Computed values

formula & symmetry & theory & Sommerfeld coefficient γ [mJ/(mol K²)] \\
\hline
MgNb$_{2}$C & R$\bar{3}$m & PBEsol+DMFT & 6.760 \\